Calculated properties

Crystal; Space group; System; Functional; Remark; Result; observed
Sn2ScSbS5; R3m; -; vdW-DF-cx; -; near-Fermi-level density of states (DOS, window half-width ≈ 0.2 eV) 0.102 states/eV per atom; -
Ca-Bi compound CaBi3; Cmcm; -; r²SCAN+rVV10; -; "color coordinate L* 89; color coordinate a* -1; CIE 1976 b* coordinate 10; C* (CIELAB color) 10"; -
CsRb2ZnCl5 (cesium rubidium zinc chloride); I4/mcm; -; r²SCAN+rVV10; -; energy offset between the first and second valence bands 0.02 eV; -
Ti4ZnAl11; P4mm; -; r2SCAN meta-GGA; -; "free-carrier plasma frequency 3.56 eV; root-mean-square Fermi velocity 5.07 ×10⁵ m/s; resistivity–mean free path product (ρλ) 20.7 ×10⁻¹⁶ Ω m²; minimum plasma energy ħω_p 2.41 eV; maximum plasma frequency 4.02 eV; product of bulk resistivity and mean free path (ρ0λ) along the optimal axis 16.1 ×10⁻¹⁶ Ω m²"; -
GaAlTe3 (gallium aluminum telluride); Cc; Fe-on-Ga substitution; r²SCAN+rVV10 with HSE06 band edges; -; "ZPL (e⁻ capture at q = 0) 0.83 eV; E_rel (e⁻ capture at q = 0) 0.14 eV; average vibrational quantum for electron capture by a centre of charge 0 25 meV; lower bound on the HR factor for electron capture at charge 0 5.5; classical NMP barrier (e⁻ capture, initial charge state 0) 0.85 eV; emission peak energy for radiative electron capture in charge state 0 0.69 eV"; -
Pt-Pd compound Pt2Pd5; C2/m; neutral missing Pd atom (next to 6 Pd and 6 Pt), 28-atom cell, Pd-rich; DFT (PBEsol); -; formation energy E_f 1.3 eV; -
Rh2Si on Si(110), with segregated Cl; -; -; r2SCAN meta-GGA; -; specific interfacial energy -0.07 J/m^2; -
K3SbO3; P213; -; r2SCAN meta-GGA; -; "high-frequency relative permittivity 2.89; ε_ionic 4.14; optical refractive index 1.70; linear birefringence 0.000; sub-bandgap reflectance 0.067; electronic part of the polarisability (αel) 13.5 Å³ per formula unit"; -
Sc-Zr-Tc-Ru compound ScZrTc3Ru; P63mc; -; r2SCAN meta-GGA; -; bulk modulus B0 215 GPa; -
Sc3InYN5 (scandium indium yttrium nitride); R3m; -; DFT (PBEsol); -; lowest zone-center optical phonon frequency (negative if imaginary) 89.76 cm^-1; -
RuP3 (ruthenium phosphide); P-1; at 300 K; r2SCAN meta-GGA; -; "lattice thermal conductivity κL 32 W/mK; lattice thermal conductivity without isotope scattering 34 W/mK; κ_lat (grain size 100 nm) 14 W/mK; thermal diffusivity of the lattice 15 mm²/s; volumetric heat capacity at constant volume 2.20 MJ/(m³ K); heat-capacity-weighted mean anharmonic linewidth relative to frequency (%) 0.24"; -
NiZn2O4 (nickel zinc oxide); Imma; neutral missing O atom (next to 2 Ni and 2 Zn), 28-atom cell; r2SCAN meta-GGA; -; "average nearest-neighbor outward relaxation at the defect site 0.256 angstrom; largest atomic shift in the host crystal 0.716 angstrom"; -
Ca-Au-Zn compound Ca3Au4Zn7; C2/m; -; r2SCAN meta-GGA; metallic, and in good metals electrons carry most of the heat; "Pugh ratio (K/G) 2.88; speed of longitudinal sound waves 3.63 km s⁻¹; sound velocity vT (shear mode) 1.77 km s⁻¹; vm 1.99 km s⁻¹; Debye characteristic temperature 222 K; κph,min 0.56 W/mK"; -
Zn2CdHgS3Se; Pm; +2.4% biaxial strain in the (001) plane; PET-OMAD-S (machine-learned potential); -; "ΔE vs. the undeformed cell 7.815 meV per atom; direction-averaged in-plane stress σip (positive for tension) 2.278 GPa"; -
Mo-Fe-Cu compound MoFe4Cu; F-43m; -; r2SCAN meta-GGA; -; "Mo 4d projected DOS at the Fermi level (states/eV per Mo atom) 0.38; Fe 3d projected DOS at the Fermi level (states/eV per Fe atom) 0.34; Cu 3d projected DOS at the Fermi level (states/eV per Cu atom) 0.062"; -
TiO2 (titanium oxide); Pnma; -; r²SCAN shifted to the HSE06 gap; -; "long-wavelength refractive index 2.22; high-frequency relative permittivity 4.92; n at 589 nm 2.29; birefringence in the long-wavelength limit 0.349; double refraction for 589 nm light 0.384; constringence 24"; "TiO2 (phase not stated): refractive index = 2.72 (powder, at 589 nm, pigment); TiO2 (rutile, P42/mnm): electronic permittivity = 7 (single crystal, direction not clearly stated), size of the birefringence = 0.287 (at 589 nm)"
C6H18CoHgN4S5Sb2; P-1; -; r²SCAN+rVV10; -; Co spin moment magnitude (with SOC) 2.41 Bohr magnetons; -
Mg2GaSbN4; Pmn21; Li-on-Mg substitution; DD-RSH-CAM; further charges may be stable; "ε(+/0) − Ev 0.36 eV; Ec − ε(+/0) 2.86 eV; ε(0/-) − Ev 1.42 eV; Ec − ε(0/-) 1.80 eV"; -
CrFe2ScN; P4/mmm; -; r²SCAN+SOC; -; net magnetic moment μ 0.3 μ_B/atom; -
C11H13ClN2O; P-1; -; r²SCAN+rVV10; -; heat of formation -0.2 eV atom⁻¹; -
HfMn2Al5; I4/mmm; -; r2SCAN meta-GGA; -; "elastic stiffness constant C11 215 GPa; elastic stiffness constant C12 43.9 GPa; elastic stiffness constant C13 55.0 GPa; elastic stiffness constant C33 198 GPa; elastic stiffness constant C44 105 GPa; elastic stiffness constant C66 103 GPa"; -
Cs5BiMo4O16 (cesium bismuth molybdenum oxide); C2/c; Bi on the Cs site, site 4e at 0 0.06 0.25; r²SCAN with HSE06 band edges; further charges may be stable; "ε(2+/+) − Ev 3.37 eV; Ec − ε(2+/+) 1.50 eV; ε(+/0) − Ev 3.72 eV; Ec − ε(+/0) 1.15 eV"; -
GaAs0.509P0.491; F-43m; substitutionally disordered alloy; HSE06 hybrid DFT; -; "L-valley energy gap measured from the VBM 2.07 eV; energy of the lowest conduction band near the k-point (0.85, 0, 0) above the valence-band top 2.09 eV; energy of the lowest conduction band near the k-point (0.35, 0.35, 0.35) above the valence-band top 2.27 eV"; -
EuNi5As3 (europium nickel arsenide); Cmcm; -; r2SCAN meta-GGA; -; "occupation n_5d per Eu atom 1.9; occupation n_4f per Eu atom 6.8; centroid of the occupied Eu 4f PDOS (EF = 0) -0.44 eV; occupation n_3d per Ni atom 8.9; centroid of the occupied Ni 3d PDOS (EF = 0) -2.15 eV; occupation n_4s per As atom 1.6"; -